Calculated properties

We ran r2SCAN+rVV10 on CrMoSe2S2 [#187] (T = 600 K) and found that its frequency below which heat is carried (50%) is 93 cm-1 and its frequency below which heat is carried (90%) is 155 cm-1.